Computed values

1. CeHI2 [P63/mmc]: rVV10+SOC net magnetic moment μ 0.2 μ_B/atom